Ni2InSbO6 (R3), (11-20) surface, outermost layer O, subsurface O and O, from the bulk band edges | HSE06 | surface electron affinity: 5.48 eV
LaAuTe2 (Pm) | r2SCAN+rVV10 | energy above the hull (EAH): 129 meV atom⁻¹ | cohesion energy: 4.36 eV per atom | theoretical density: 8.09 g/cm^3 | formation energy per atom including spin-orbit coupling: -1.101 eV per atom
SrCa2Sn4 (C2/c) | r2SCAN | N(E_F): 0.20 per eV per atom
Li2NiBr4 (Cmmm) | r2SCAN+U | energy separation to the next valence band of the same spin: 0.06 eV
Hf2Ti6C3N4 (P4332), dilute solid solution of copper | r2SCAN | solution energy of Cu: 2.89 eV | solution energy of Cu at the solubility limit: 2.99 eV | V(cell with one Cu solute) − V(pristine cell): 9.5 Å3 | change in heat of solution ΔH_sol on going from the elemental reference to saturation: 0.11 eV
NiPdAs (P-62m), neutral As vacancy, site 2c at 1/3 2/3 0, As-rich | r2SCAN | formation enthalpy: 0.87 eV
AgNiF5 (C2/c), (100) surface, outermost layer F, subsurface F and AgNiF | r2SCAN+U | specific surface energy: 0.38 J m⁻²
Rb2CuV2O4(PO4)2 (P21/c) | r2SCAN and HSE06 | largest ω_LO among the polar modes: 1143 cm-1